First-principles data

According to PBEsol, Y6Ni6Al2Ga (Immm) has a cell volume (Z = 2) of 541.4 Å³.
According to r2SCAN+U, CsTlUCl6 (#163) has a cell volume (18 atoms) of 657.9 Å³ and a volume per atom of 36.55 Å³.
At the r²SCAN level, Ta7Nb9 (Pm-3m) shows a cell volume (16 atoms) of 289.0 Å³ and a volume per atom of 18.06 Å³.
At the SevenNet-0 (machine-learned potential) level, ErAgSn (#216) shows a cell volume of 304.2 Å³, a number of formula units Z of 4 and a volume per atom of 25.35 Å³.
At the mBEEF level, NbW3 (#225) shows a cell volume of 253.3 Å³ and a number of atoms in the cell of 16.
According to PET-OMat-S (machine-learned potential), Co5PdAl6 (Cmmm) has a cell volume (24 atoms) of 291.3 Å³ and a volume per atom of 12.14 Å³.
According to r²SCAN, Cu8GaAl2 (#2) has a cell volume (Z = 1) of 134.1 Å³ and a volume per atom of 12.19 Å³.
At the r²SCAN level, CsIr2P2 (#139) shows a cell volume (Z = 2) of 225.7 Å³.
According to r2SCAN+rVV10, AgCdGaSe3 (Cm) has a cell volume (12 atoms) of 309.8 Å³.
At the BEEF-vdW level, Cu3Au-type PdAu3 shows a cell volume (Z = 1) of 71.56 Å³.
At the r2SCAN+rVV10 level, InGaTe2 (#187) shows a cell volume of 265.9 Å³, a number of atoms in the cell of 8 and a volume per atom of 33.23 Å³.
At the r2SCAN+rVV10 level, CaBeAsH (#156) shows a cell volume of 57.60 Å³ and a number of atoms in the cell of 4.
At the r²SCAN level, La3Ru2Cu4 (C2/m) shows a cell volume (18 atoms) of 373.7 Å³.
At the PBEsol level, spinel LiTi2O4 (Fd-3m) shows a cell volume (56 atoms) of 583.9 Å³ and a volume per atom of 10.43 Å³.
According to optB88-vdW, TiTaNiAu (#99) has a cell volume of 62.72 Å³, a number of formula units Z of 1 and a volume per atom of 15.68 Å³.
According to r²SCAN, LaCuSi2 (#63) has a cell volume of 299.8 Å³ and a number of atoms in the cell of 16.